{"compound": "IrPtSn2", "space_group": "Pmma, #51", "method": "r²SCAN", "remark": "metallic, and in good metals electrons carry most of the heat", "ratio of bulk to shear moduli (K/G)": 2.83, "longitudinal sound velocity [km s⁻¹]": 4.21, "shear wave velocity [km s⁻¹]": 2.07, "mean sound speed [km s⁻¹]": 2.32, "Debye temperature (Θ_D) [K]": 255, "minimal lattice thermal conductivity (k_min) [W/(m K)]": 0.63}
{"compound": "Zr3GaC(010) surface", "space_group": "Cmcm, #63", "system": "half a layer of Ga termination above 2 Zr", "method": "r²SCAN", "WF [eV]": 3.90}
{"compound": "Sc3Ni7Al2", "space_group": "R-3m, #166", "method": "r²SCAN", "Fermi-level DOS projected onto Sc 3d orbitals (per eV per Sc atom)": 0.62, "Fermi-level DOS projected onto Ni 3d orbitals (per eV per Ni atom)": 0.65, "Fermi-level DOS projected onto Al 3p orbitals (per eV per Al atom)": 0.40}
{"compound": "BaPd6Sn4", "space_group": "P-6m2", "method": "r²SCAN", "Fermi-level DOS projected onto Ba 5d orbitals (per eV per Ba atom)": 0.59, "Fermi-level DOS projected onto Pd 4d orbitals (per eV per Pd atom)": 0.26, "Fermi-level DOS projected onto Sn 5s orbitals (per eV per Sn atom)": 0.051, "Fermi-level DOS projected onto Sn 5p orbitals (per eV per Sn atom)": 0.46}
{"compound": "Ba8Ni6N7(11-1) surface", "space_group": "C2/c, #15", "system": "half a layer of Ba termination above BaNi and N", "method": "r²SCAN", "outward shift δz of outer Ba atoms with respect to mid-slab [Å]": 0.17}
{"compound": "Ca2PtIn3", "space_group": "P63/mmc, #194", "method": "r²SCAN", "ħω_p (intraband, unscreened) [eV]": 3.85, "smallest eigenvalue of the unscreened plasma frequency tensor [eV]": 3.67, "first (lowest) plasmon energy [eV]": 11.81, "plasmonic quality factor −ε_1/ε_2 at 633 nm": 0.23, "solar absorptance at zero transmittance [%]": 41, "visible light transmission (VLT) through a 10 nm film [%]": 25}
{"compound": "LiN2", "space_group": "P63/mmc, #194", "method": "r²SCAN", "bulk modulus B_0 [GPa]": 56}
{"compound": "K2Li2ThO4", "space_group": "C2/m", "method": "HSE", "calculated smallest valence-to-conduction band gap at the same k-point [eV]": 4.543}
{"compound": "Ba2(O2)F2", "space_group": "P21/c, #14", "method": "r²SCAN", "E(VB) − E(VB−1) [eV]": 0.32}
{"compound": "BaBiSbO6", "space_group": "P-31c, #163", "system": "substitutional nitrogen impurity at the oxygen site", "method": "HSE", "transition level ε(+3/+2) measured from the VBM [eV]": 0.44, "transition level ε(+3/+2) measured down from the CBM [eV]": 2.92, "transition level ε(+2/+1) measured from the VBM [eV]": 1.40, "transition level ε(+2/+1) measured down from the CBM [eV]": 1.96, "transition level ε(+1/0) measured from the VBM [eV]": 1.97, "transition level ε(+1/0) measured down from the CBM [eV]": 1.39}
{"compound": "Ba3Sn2Te6", "space_group": "R-3c, #167", "method": "HSE", "cell volume per atom [Å³ per atom]": 40.7}
{"compound": "Tm6IO12", "space_group": "R-3, #148", "method": "r²SCAN", "formation energy [eV/atom]": -3.27}
{"compound": "FeAuBi3", "space_group": "P21/m, #11", "method": "PET-OMat-S (machine-learned potential)", "formation energy [eV/atom]": 0.10}
{"compound": "RbAgCdS2", "space_group": "Cmme, #67", "method": "r2SCAN+rVV10", "cell volume per atom [Å³ per atom]": 26.1}
{"compound": "Co3NiN", "space_group": "Pm-3m, #221", "method": "r²SCAN", "volume magnetization μ_0M [T]": 1.31, "spin polarization P at the Fermi energy [%]": -81}
{"compound": "GaSb(111)B grown on rhombohedral Al2O3(0001), lattice match 2", "method": "r2SCAN+rVV10 with HSE06 band edges", "valence band offset ΔE_v (positive if lower in the substrate) [eV]": 3.98, "conduction band offset ΔE_c (positive if lower in the substrate) [eV]": -3.61}